Calculated properties

We ran r2SCAN+rVV10 on C2/m Ni3Sn4(100) on P41212 SiO2(101) and found that its shortest film–substrate distance is 1.95 Å.